{"formula": "AgAlTe2", "sg": "I-42d", "case": "temperature: 600, bands: hse06, carriers: holes, doping: 19", "xc": "strained cells' stresses (r²SCAN+rVV10)", "longitudinal modulus used as AMSET input [GPa]": 73}